Calculated properties

Calculations on Ti$_2$SnN [R3m] with r2SCAN meta-GGA yield a unit-cell volume (hexagonal axes, Z = 3) of 171.2 Å³.
With SevenNet-l3i5 (machine-learned potential), we obtain for Cd4As7P [P1] a unit cell volume of 338.9 Å³ and a number of formula units Z of 1.
Calculations on Ti5As3 [P63/mcm] with DFT (PBEsol) yield a unit cell volume (Z = 2) of 246.9 Å³.
With DFT (PBEsol), we obtain for HgZn$_4$S$_3$Se$_2$ [Cm] a unit cell volume of 432.0 Å³, a number of formula units Z of 2 and a volume per atom of 21.60 Å³.
With r²SCAN+rVV10, we obtain for La$_5$RhSb$_2$ [Pnma] a unit-cell volume of 988.2 Å³, a number of formula units Z of 4 and a volume per atom of 30.88 Å³.
With r²SCAN+rVV10, we obtain for Rh$_4$Hg$_2$B$_3$ [Amm2] a unit cell volume (Z = 2) of 235.6 Å³.
With r2SCAN meta-GGA, we obtain for CdPbGe$_2$P$_4$ [I$\bar{4}$] a volume of the conventional unit cell of 384.3 Å³ and a number of formula units Z of 2.
With r²SCAN+rVV10, we obtain for CaFe2O4-type SrIn$_2$O$_4$ a conventional cell volume of 368.2 Å³, a number of atoms in the cell of 28 and a volume per atom of 13.15 Å³.
Calculations on Fe$_3$B$_2$ [P4/mbm] with r2SCAN meta-GGA yield a cell volume V of 88.40 Å³, a number of atoms in the cell of 10 and a volume per atom of 8.840 Å³.
Calculations on In$_2$O [Pn$\bar{3}$m] with DFT (PBEsol) yield a volume of the conventional unit cell (6 atoms) of 127.2 Å³.
Calculations on Mg$_4$Pt$_3$AuGa$_2$ [C2] with r²SCAN+SOC yield a volume of the conventional unit cell (Z = 2) of 353.4 Å³ and a volume per atom of 17.67 Å³.
Calculations on Mg2TeSe [R3m] with HSE06 hybrid DFT yield a unit-cell volume (hexagonal axes) of 358.8 Å³ and a number of formula units Z of 3.